Calculated properties

Task: estimate the r2SCAN result for Y$_{2}$Co$_{3}$Ru$_{3}$B$_{4}$ in P6/mmm.
Answer: magnetic moment per formula unit 0.00 μB

Task: estimate the PBE+U result for TlInV$_{2}$O$_{8}$ in P-1.
Answer: net moment 0.00 μB/formula unit